DFT results

| compound | space group | method | energy above the convex hull [meV/atom] | atomisation energy per atom [eV per atom] | density ρ [g/cm3] |
|---|---|---|---|---|---|
| CaAg(CO3)2 | #15 | r2SCAN | 35 | 5.37 | 3.62 |